Computed values

Calculations on Rb3AsCl7 [P4/mbm] with r2SCAN+rVV10 yield a nearest neighbours (As–Cl) of 2.36 Å and a nearest neighbours (Rb–Cl) of 3.28 Å.

With r2SCAN with spin–orbit coupling, we obtain for Co6GeSi [P4/mmm] a magnetic anisotropy constant of -0.83 MJ/m³, a magnetic anisotropy energy of -0.076 meV per magnetic atom and a spin magnetisation of 1.18 T.